compound; symmetry; case; functional; remark; result
SnZnSe2; #59; neutral zinc monovacancy, 32-atom supercell, referenced to the pure elements; GGA-PBEsol; -; defect formation energy 0.8 eV
α-CaF2; -; pair made of lanthanum incorporated on the calcium sublattice and a hydrogen interstitial defect; HSE06 hybrid DFT; "the host may rearrange around La_Ca–H_i(-2); shallow levels aren't counted"; most negative stable charge state -2 e
Y2HfO5; #62; -; r2SCAN meta-GGA; -; "electric field gradient Vzz at Hf -25.1 ×10²¹ V/m²; asymmetry parameter of the electric field gradient at Hf 0.53; modulus of the hafnium nuclear quadrupole coupling e²Qq/h 2049 MHz; position of the highest-frequency peak in the hafnium NQR spectrum 426 MHz"
Ca3LaSn12; #123; -; r2SCAN meta-GGA; -; "5p-projected electron count per Sn site in the occupied bands 2.6; DOS-weighted average of E − EF over occupied Sn 5p states -2.89 eV"
LaZrF7; #4; -; r2SCAN meta-GGA; -; "one-dimensional rms displacement of La atoms at 298 K 0.085 angstrom; one-dimensional rms displacement of Zr atoms at 298 K 0.085 angstrom; one-dimensional rms displacement of F atoms at 298 K 0.157 angstrom"
Y2Rh; #62; -; r2SCAN meta-GGA; -; V/N 25 Å³ per atom
HfZr2NbN; P4/mmm; -; r2SCAN meta-GGA; -; "absorption cross section per unit volume of a small sphere in water from 400 to 700 nm 15 μm²/μm³; absorption cross section per unit volume of a small sphere in water from 700 to 1350 nm 4.3 μm²/μm³"
Ni7Ge; #225; -; r2SCAN meta-GGA; -; magnetic moment 0.5 Bohr magnetons per atom
Y4ZnTe3; #65; -; HSE06 hybrid DFT; -; calculated band gap with SOC 0.00 eV
SrAu2Al2; #129; -; r2SCAN meta-GGA; -; "⟨q_Bader⟩(Sr) 1.41 e; ⟨q_Bader⟩(Au) -2.25 e; ⟨q_Bader⟩(Al) 1.54 e"
Na2Cd2TeO6; #12; -; r2SCAN shifted to the HSE06 gap; -; "long-wavelength index of refraction 1.81; ε∞ 3.29; index of refraction at 589 nm 1.85; birefringence in the long-wavelength limit 0.084; birefringence (λ = 589 nm) 0.092; Abbe number (νd) 31"
CaFe2Sb2(PO4)6; #148; -; r2SCAN+U; -; "one-dimensional rms displacement of Ca atoms at 0 K 0.057 angstrom; one-dimensional rms displacement of Fe atoms at 0 K 0.039 angstrom; one-dimensional rms displacement of Sb atoms at 0 K 0.030 angstrom; one-dimensional rms displacement of P atoms at 0 K 0.039 angstrom; one-dimensional rms displacement of O atoms at 0 K 0.059 angstrom"
Mg2CdZn2S5; #119; -; r2SCAN meta-GGA; signs depend on the cell's orientation; "electronic EO coefficient r51^el 1.08 pm/V; electronic EO coefficient r13^el 1.06 pm/V"
Lu3Ga5O12; #230; -; r2SCAN+rVV10; -; magnetic moment 0.0 Bohr magnetons per atom
MnBe; #221; -; PBEsol+DMFT at 600 K with a fixed double counting, paramagnetic; -; "Eg (DMFT, paramagnetic) 0.0 eV; highest DMFT-calculated instantaneous local moment along the quantization axis 2.75 μ_B; largest screened local moment along one axis from paramagnetic DMFT 2.25 μ_B"
CrSnF4; C2/c; at 300 K; r2SCAN+U; -; "median phonon mean free path for heat conduction 7.1 nm; median speed of heat-carrying phonons 2.0 km s⁻¹; median phonon lifetime (heat-carrying modes) 3.2 ps"